| Crystal | Symmetry | Theory | Result |
|---|---|---|---|
| Mn4N3 | Pm-3m, #221 | r²SCAN | unit cell volume (Z = 1) 70.91 Å³ |
| K3Nb3O6(BO3)2 | P31m, #157 | r²SCAN | unit cell volume 265.2 Å³; number of formula units Z 1 |
| ScTi8N11 | C2/m, #12 | r²SCAN | unit cell volume (40 atoms) 420.8 Å³ |
| V8O9 | R-3c, #167 | r2SCAN+U | unit cell volume (hexagonal axes, Z = 6) 1042 Å³ |
| Cd4SSe3 | P3m1, #156 | Stillinger-Weber (force field) | unit cell volume 215.6 Å³; number of formula units Z 1 |
| Al2VO4(PO4) | C2, #5 | r²SCAN | unit cell volume 388.3 Å³; number of formula units Z 2 |
| Co2NiSi6 | Immm | GGA-PBE | unit cell volume 232.4 Å³; number of formula units Z 2; volume per atom 12.91 Å³ |
| Li2GeSe3 | Imm2, #44 | LDA | unit cell volume (Z = 2) 267.9 Å³ |
| Mg3SSe2 | Imm2, #44 | LDA | unit cell volume (Z = 2) 296.3 Å³ |
| Sn4Cu3Au | P-3m1, #164 | GGA-PBE | unit cell volume 163.3 Å³; number of atoms in the cell 8 |
| La7YO12 | Pm | GGA-PBEsol | unit cell volume (Z = 1) 302.6 Å³ |
| Sc3Mn2RhGe3 | Amm2 | r²SCAN | unit cell volume (Z = 2) 307.3 Å³ |